Calculated properties

According to r²SCAN, Sr8Ca2Mg in C2/m has an RMS Fermi velocity of 2.06 ×10⁵ m/s and a largest principal plasma frequency of 1.49 eV.